AlMg₂Pt₃ (Cmmm, #65) by r2SCAN -> energy above hull 0.0 meV/atom, cohesive energy 5.00 eV/atom, states at Fermi level 0.19 per eV per atom, unenhanced Sommerfeld coefficient 2.76 mJ/(mol K²), density 12.14 g/cm³, formation energy with spin-orbit coupling -0.962 eV/atom
Mg4NiPd3 (R-3m) by r2SCAN -> energy above hull 30 meV/atom, cohesive energy 3.52 eV/atom, states at Fermi level 0.48 per eV per atom, unenhanced Sommerfeld coefficient 8.96 mJ/(mol K²), density 6.48 g/cm³